* Sr3SnSe4 (I-43m), As substitutional on Se: r2SCAN, against HSE06's band edges dopant acceptor level above the VBM 0.55 eV, deepest defect transition level, from the nearer of the VBM and CBM 0.55 eV